* Mn3PdO8 (space group R-3m): G₀W₀@HSE06 minimum spin-conserving direct band gap (HSE06+G0W0) 3.53 eV, CBM spin splitting ΔE_CBM (G₀W₀/HSE06) 0.09 eV, HSE06+G0W0 band gap 3.44 eV, VBM spin splitting (G0W0, HSE06 starting point) 0.34 eV
* NbVF6 (space group P-1): G₀W₀@HSE06 minimum spin-conserving direct band gap (HSE06+G0W0) 2.99 eV, CBM spin splitting ΔE_CBM (G₀W₀/HSE06) 0.41 eV, HSE06+G0W0 band gap 2.93 eV, VBM spin splitting (G0W0, HSE06 starting point) 7.25 eV